GGA-PBEsol gives a (100)-cut slab of MoCo2Pt (about 7 Å thick) a net magnetization of 0.42 μB per atom.
r2SCAN+rVV10 predicts that Tl2MnSiSe4 (I-42m) (remark: not the ground state) has a net magnetization of 0.62 μB per atom.